Computed values

LiZnI$_{7}$ in P1 by r²SCAN with spin-orbit coupling => valley splitting at the valence band maximum (r2SCAN) 0.000 meV